r2SCAN run on Li3In3Ga2Nb4O8 in P3 finished: ρ = 6.34 g/cm³, ΔE vs. competing phases = 26 meV/atom, E_coh = 5.27 eV per atom, DOS(EF) = 0.10 per eV per atom
r2SCAN run on MgRhAuZn in Pmmm finished: n(Rh 4d) per atom summed over filled states = 8.9, mean energy of the filled rhodium 4d states measured from the Fermi level = -2.10 eV, n(Au 5d) per atom summed over filled states = 9.8, mean energy of the filled gold 5d states measured from the Fermi level = -5.35 eV, n(Zn 3d) per atom summed over filled states = 10, mean energy of the filled zinc 3d states measured from the Fermi level = -7.44 eV